Calculated properties

r2SCAN+rVV10 with HSE06 band edges gives arsenene on PbI2 (remark: this method failed a lab check: barrier for holes) a valence-band offset (bottom layer minus the top layer) of -1.11 eV.
r2SCAN+rVV10 with HSE06 band edges predicts that a vertical Sb2Te3/SnS2 heterostructure of monolayers (remark: unreliable, as it has next to no gap; this method failed a lab check: barrier for holes) has a valence-band offset (bottom layer minus the top layer) of -2.02 eV.
r2SCAN+rVV10 with HSE06 band edges predicts that a vertical MoSeTe/WTe2 heterostructure of monolayers (remark: this method failed a lab check: barrier for holes) has a valence-band offset (bottom layer minus the top layer) of 0.286 eV.
r2SCAN+rVV10 with HSE06 band edges gives a vertical MgI2/PtSeS heterostructure of monolayers (remark: this method failed a lab check: barrier for holes) a valence-band offset (bottom layer minus the top layer) of 0.0776 eV.
r2SCAN+rVV10 with HSE06 band edges gives MoSi2N4 on WSe2 (remark: this method failed a lab check: barrier for holes) a valence-band offset (bottom layer minus the top layer) of 0.769 eV.
r2SCAN+rVV10 with HSE06 band edges gives a vertical ZrSe3/InSe heterostructure of monolayers (remark: this method failed a lab check: barrier for holes) a valence-band offset (bottom layer minus the top layer) of -0.688 eV.
r2SCAN+rVV10 with HSE06 band edges predicts that a vertical MoTe2/antimonene heterostructure of monolayers (remark: this method failed a lab check: barrier for holes) has a valence-band offset (bottom layer minus the top layer) of 0.250 eV.
r2SCAN+rVV10 with HSE06 band edges predicts that a vertical arsenene/WSi2N4 heterostructure of monolayers (remark: this method failed a lab check: barrier for holes) has a valence-band offset (bottom layer minus the top layer) of -0.061 eV.